Simulation summary

## Y5Ge4 (Pnma)
PBEsol results
net magnetic moment: 0.00 μB/formula unit

## Sr2ErBiO6 (P2_1/c)
r2SCAN results
remark: 4f moments left out
magnetic moment: 0.00 μB per formula unit

## HfNi3Rh3B3 (P6_3mc)
r2SCAN results
magnetic moment: 0.00 μB/formula unit

## MgSc2SiO6 (P2_1/c)
r2SCAN results
magnetic moment: 0.00 μB per formula unit

## PdNi (Pm-3m)
PBEsol results
remark: another spin order may be lower
magnetic moment: 0.94 μB/formula unit

## CdCoNiIn (F-43m)
LDA results
remark: not the ground state
magnetic moment per formula unit: 0.24 μB

## Ti2WO7 (C2/m)
r2SCAN results
net moment per formula unit: 0.00 μB

## plutonium monosilicide (Pm-3m)
HSE06 results
remark: another spin order may be lower
total magnetic moment: 5.28 μB per formula unit

## LiAgGa2S4 (I-4)
r2SCAN+rVV10 results
total magnetic moment per formula unit: 0.00 μ_B

## perovskite potassium trifluoroferrate(II)
PBEsol+U results
remark: not the ground state
total spin moment per formula unit: 0.00 μB

## scandium carbodiimide (R-3c)
r2SCANh results
net magnetisation: 0.00 μB per formula unit

## Ba4SnP4 (P-43n)
r2SCAN+rVV10 results
total magnetic moment: 0.00 μB/formula unit

## Na12(CN2)5 (C2/m)
r2SCAN results
total magnetic moment per formula unit: 0.00 μB

## NaY2I6 (P312)
r2SCAN+rVV10 results
net moment per formula unit: 0.00 μB

## Sc3Ga5O12 (Pc)
r2SCAN results
total magnetic moment: 0.00 μB/formula unit

## KHoO2 (R-3m)
r2SCAN results
remark: 4f moments left out
total spin moment: 0.00 μB/formula unit

## Zn2Fe3CrO8 (R-3m)
r2SCAN+U results
total spin moment: 12.00 μB per formula unit

## calcium hafnium oxide (R3c)
HSE06 results
magnetic moment: 0.00 μB per formula unit

## Co3Sb4O6F6 (R3)
r2SCAN+U results
total magnetic moment per formula unit: 0.00 μB

## RbCuInF6 (P312)
HSEsol results
remark: another spin order may be lower
total spin moment: 1.00 μB per formula unit

## Sn2SbCl (R-3m)
r2SCAN results
net magnetic moment: 0.00 μB/formula unit

## MnGeO4 (I41md)
r2SCAN+U results
net moment per formula unit: 0.00 μB

## GaCrO4 (C2/m)
r2SCAN results
net magnetic moment: 0.00 μB/formula unit

## RbAgPdCl6 (R3)
HSEsol results
total magnetic moment: 0.00 μB per formula unit

## Ti2Co (I4/mmm)
HSE06 results
magnetic moment: 0.53 μB/formula unit

## Co3Fe (Pm-3m)
PBE results
total magnetic moment: 7.46 μB per formula unit

## gamma′-tetrairon mononitride (Pm-3m)
PBE+U results
total spin moment per formula unit: 5.55 μB

## Sc5Al3Ir4Co2Ni2 (Pm)
r2SCAN results
remark: another spin order may be lower
total spin moment: 2.04 μB per formula unit

## wurtzite ZnS (P63mc)
HSE06 results
total spin moment per formula unit: 0.00 μB

## GeSiC2 (I-42d)
HSEsol results
magnetic moment: 0.00 μB per formula unit

## Ba2Mn3As3F (P4/mmm)
r2SCAN+rVV10 results
magnetic moment: 0.00 μB/formula unit

## Zr2VRu3Si3 (Amm2)
PBEsol results
remark: another spin order may be lower
net magnetic moment: 0.97 μB/formula unit